crystal	space group	method	lowest HSE06 optical phonon frequency at Γ (negative if imaginary) [cm⁻¹]	HSE06 hybrid-functional frequency of the top Gamma-point mode excluding the LO shift [cm⁻¹]	minimum phonon frequency over cell-doubling q-points from HSE06 (negative values denote imaginary frequencies) [cm⁻¹]	HSE06 most negative phonon frequency (0 if no imaginary modes) [cm⁻¹]	upper limit of the phonon spectrum calculated with HSE06 [cm⁻¹]	first moment of the normalized HSE06 phonon DOS [cm⁻¹]
CaZr5O11	Cmcm	harmonic phonons in HSE06 (as a correction to r2SCAN's)	47	852	28	0	861	349